Computed values

1. phenakite-type Be$_2$GeO$_4$: r2SCAN formation energy -2.49 eV per atom
2. Zn$_4$BeS$_5$ [I-4m2, No. 119], Zn-site vacancy, 4e Wyckoff site, (x, y, z) = (0, 0, 0.2): r²SCAN with HSE06 band edges (remark: further charges may be stable) zero phonon line (electron capture at charge -1) 2.52 eV, relaxation energy (electron capture at charge -1) 0.36 eV, mean phonon energy (electron capture at charge -1) 30 meV, lower bound on the Huang Rhys factor (electron capture at charge -1) 12.1, classical barrier to nonradiative capture (electron capture at charge -1) 3.21 eV, emission peak if radiative (electron capture at charge -1) 2.15 eV
3. Y$_3$FeGa$_3$Ge$_2$ [P-62m, No. 189]: r2SCAN formation energy -0.68 eV per atom
4. Fe$_3$Pd$_{12}$Pt [P4/mmm, No. 123]: r2SCAN mean Bader charge (Fe) 0.85 e, mean Bader charge (Pd) -0.19 e, mean Bader charge (Pt) -0.27 e
5. CdZn3Te4 [P-4m2], +1.6% biaxial strain in the (001) plane, other dimensions held: r²SCAN+D3(BJ) mean electronic relative permittivity 7.868, long-wavelength refractive index (mean over directions) 2.805
6. Mn$_3$O$_5$F [P2/m, No. 10]: r²SCAN+U plasma frequency 2.21 eV, rms Fermi velocity 3.33 ×10⁵ m/s, resistivity times mean free path 35.3 ×10⁻¹⁶ Ω m², lowest plasma frequency 1.64 eV, highest plasma frequency 2.69 eV, resistivity times mean free path along best axis 22.3 ×10⁻¹⁶ Ω m²
7. TbOsB$_4$ [Pbam, No. 55]: r2SCAN bulk modulus 246 GPa
8. CCl$_3$F$_3$Si [C2/m, No. 12], external pressure of 1 GPa: r²SCAN+D4 theoretical smallest direct gap 6.749 eV
9. C$_{16}$H$_{26}$O$_2$S$_2$ [P-1, No. 2]: r²SCAN with spin–orbit coupling valence spin splitting 0.00 meV, valence spin splitting coefficient α 0.00 eV Å, conduction spin splitting 0.00 meV, conduction spin splitting coefficient α 0.00 eV Å
10. Rb3LiPu2S6 [C2/m]: r²SCAN+rVV10 volume 26.8 Å³ per atom
11. aluminum arsenate (AlAsO$_4$) [P3$_1$21, No. 152], antisite As on the Al sublattice, in the growth environment that most promotes this defect: r²SCAN with HSE06 band edges (remark: further charges may be stable) formation energy with Fermi level at valence band top (charge +2) -3.85 eV, formation energy with Fermi level at valence band top (charge +1) -1.31 eV, formation energy with Fermi level at valence band top (charge 0) 1.21 eV
12. Sr2Ca2As2O [I4/mmm], at 600 K: r²SCAN+rVV10 lattice thermal conductivity 2.0 W/(m K), isotopically pure lattice thermal conductivity 2.0 W/(m K), lattice thermal conductivity in 100 nm grains 1.6 W/(m K), lattice thermal diffusivity 1.2 mm²/s, isochoric heat capacity 1.67 MJ/(m³ K), heat capacity weighted anharmonic linewidth percent of frequency 3.9